Computed values

triclinic TaMo5 (P-1, triclinic) by PBEsol+DMFT => electronic heat capacity coefficient γ 8.118 mJ/(mol K²)
monoclinic Y2Te2S (C2/m, monoclinic) by PET-MAD, harmonic, on a structure that the potential relaxed and DFT didn't => ratio of the lowest phonon gap's upper edge to its lower (1 if there is no gap) by a learned potential 1.11, zero-point energy by a learned potential 25.1 meV per atom, vibrational entropy at 298 K by a learned potential 201.0 J/(mol K)
Fe2AlSi (P4/mmm) by PBEsol+DMFT => electronic heat capacity coefficient γ 12.316 mJ/(mol K²)
tetragonal TiNb2Cd (P42/mmc, tetragonal) by PBEsol+DMFT => electronic heat capacity coefficient γ 16.908 mJ/(mol K²)
triclinic Fe3Rh2Ir6 (P-1, triclinic) by r2SCAN meta-GGA => energy above hull 48 meV/atom, cohesive energy 6.23 eV/atom, states at Fermi level 0.78 per eV per atom, unenhanced Sommerfeld coefficient 20.2 mJ/(mol K²), density 16.87 g/cm³, formation energy with spin-orbit coupling -0.093 eV/atom
tetragonal SrCo4Si6 (I-42m, tetragonal) by r2SCAN meta-GGA => energy above hull 163 meV/atom, cohesive energy 4.74 eV/atom, states at Fermi level 0.36 per eV per atom, unenhanced Sommerfeld coefficient 9.2 mJ/(mol K²), density 5.29 g/cm³
orthorhombic MnNiAl2 (Pmma, orthorhombic) by r2SCAN, quasi-harmonic to first order, at constant pressure, with the electrons' part, if any => heat capacity at constant pressure at 300 K by r2SCAN 91.6 J/(mol K)
orthorhombic Ba4AlSi3 (Pmm2, orthorhombic) by r2SCAN meta-GGA => energy above hull 26 meV/atom, cohesive energy 3.68 eV/atom, states at Fermi level 0.31 per eV per atom, unenhanced Sommerfeld coefficient 5.84 mJ/(mol K²), density 4.13 g/cm³